At the r²SCAN level, Zr3O3N2 in Cmcm shows a phonon-induced slope of Eg(T) at 300 K without thermal expansion of -0.31 meV/K, an electron-phonon zero-point renormalization of the band gap (fixed lattice) of -374 meV and a vibrational correction to the static bandgap at 300 K without lattice expansion of -415 meV.

According to r²SCAN, ordered Mg0.75Zn0.25Se in P-43m has a temperature coefficient of the band gap at 300 K of -0.76 meV/K, a band gap ZPR of -151 meV, a band gap renormalization at 300 K of -305 meV, a temperature-induced bandgap shift from 0 K to 300 K of -154 meV and a mean optical dielectric constant of 4.70.

According to r²SCAN, chalcopyrite In0.5Al0.5As has a thermal-expansion term (dE_g/dT)_TE at 300 K of -0.08 meV/K, an implicit (lattice dilation) part of the zero-point bandgap correction of -26 meV and a ΔEg(300 K) from thermal expansion (incl. zero-point) of -35 meV.

According to r²SCAN, Mg2GaO5B in Pbam has a phonon-induced slope of Eg(T) at 300 K without thermal expansion of -0.71 meV/K, an electron-phonon zero-point renormalization of the band gap (fixed lattice) of -650 meV and a vibrational correction to the static bandgap at 300 K without lattice expansion of -752 meV.